{"compound": "TiCo5", "space_group": "F-43m, no. 216", "system": "+2.25% biaxial strain parallel to (001), zero out-of-plane strain", "method": "DFT (PBEsol)", "remark": "doubtful", "magnetic moment [μB per atom]": 1.09}
{"compound": "EuCdP2O7", "space_group": "P-1, no. 2", "method": "DFT (r2SCAN)", "magnetic moment [μB per atom]": 0.63}